Simulation summary

Calculations on a neutral vacancy on the chromium sublattice in Ba2CrO4 (Pnma) (at the Cr-rich extreme) with r²SCAN+U yield a change in total magnetic moment of 0.0 μB.

Calculations on a neutral vacancy on the barium sublattice in BaHfS3 (barium hafnium sulfide) (Pnma) (at the Ba-rich extreme) with r²SCAN yield a change in total magnetic moment of 0.0 μB.

With r²SCAN, we obtain for a neutral vacancy on the calcium sublattice in Ca3Al3SbSi2O14 (P321) (at the Ca-rich extreme) a change in total magnetic moment of 0.0 μB.